[rev-vdW-DF2] AlY3N2 (P63/mmc): D_calc = 4.88 g/cm³, decomposition energy ΔE_d (compound minus competing phases) = 92 meV atom⁻¹, density of states at the Fermi level = 0.37 per eV per atom
[PBEsol] K3BrI2 (Imm2): D_calc = 2.214 g/cm³, average distance from each atom to its closest neighbor = 3.247 Å, lattice parameter a = 5.418 Å, b = 16.39 Å, lattice parameter c = 7.620 Å, ⟨d_NN⟩ (K site, 4-fold coordination) = 3.324 Å